Q: What does rev-vdW-DF2 give for rhombohedral Pd2PtAg (R-3m, No. 166)?
A: The cell volume per atom is 15.5 Å³/atom.

Task: estimate the r2SCAN+rVV10 result for triclinic AgRuCl4 (P-1, No. 2).
Answer: cell volume per atom 22.3 Å³/atom

Q: What does r2SCAN+rVV10 give for Sn2CuO3 (P21/m)?
A: The density is 5.686 g/cm3, the mean NN distance is 2.041 Å, the lattice constant a is 5.971 Å, the cell parameter along the b axis is 3.941 Å, the cell parameter along the c axis is 8.686 Å and the conventional-cell β is 94.39 deg.

Task: estimate the r2SCAN+rVV10 result for emplectite BiCuS2 (evaluated at temperature T = 300 K).
Answer: Λ_median of heat-carrying phonons 68 nm, median v_g of heat-carrying phonons 1.6 km s⁻¹ and median τ of heat-carrying phonons 36 ps

Q: What does r2SCAN shifted to the HSE06 gap give for orthorhombic Na2PdS2 (Cmc21, No. 36)?
A: The index of refraction along a at a wavelength of 589 nm is 3.13, the n_b(589 nm) is 2.34 and the RI at 589 nm (along c) is 2.57.

Task: estimate the r2SCAN+rVV10 result for Ti2TaMo6 (C2/m).
Answer: near-Fermi-level density of states (DOS, window half-width ≈ 0.4 eV) 0.805 states/eV per atom

Task: estimate the r2SCAN+rVV10 result for CdSiAs2(101) (I-42d) on a Zn2SnO4(001) (Imma) [spinel (100)] substrate.
Answer: shortest nearest-neighbour distance across the interface 2.13 Å

Task: estimate the DFT-r2SCAN result for rhombohedral CsCuF6 (R-3m, No. 166).
Answer: VB1–VB2 splitting 0.00 eV

Q: What does r2SCAN+rVV10 give for CsBaPS4 (Pnma)?
A: The mean Bader basin volume V_Bader of Cs is 36.7 Å³, the mean Bader basin volume V_Bader of Ba is 26.5 Å³, the mean Bader basin volume V_Bader of P is 9.8 Å³ and the mean Bader basin volume V_Bader of S is 31.4 Å³.

Task: estimate the DFT-r2SCAN result for orthorhombic BaCo2In3 (Cmcm, No. 63).
Answer: occupation n_5p per Ba atom 5.9, occupied Ba 5p band centre relative to E_F -14.02 eV, occupation n_3d per Co atom 7.8, occupied Co 3d band centre relative to E_F -2.29 eV, occupation n_5s per In atom 1.2 and occupied In 5s band centre relative to E_F -5.97 eV

Task: estimate the r2SCAN+rVV10 shifted to the HSE06 gap result for monoclinic C12H24Br2CaN6O7 (C2, No. 5).
Answer: n(589 nm) at 56° from c 1.59, n_b(589 nm) 1.70 and index of refraction at 589 nm along a principal axis tilted 30° from a 1.72

Q: What does HSEsol give for the (100) surface of In4GaP3As2 (Imm2) (4.1 Å film)?
A: The calculated energy band gap is 2.31 eV.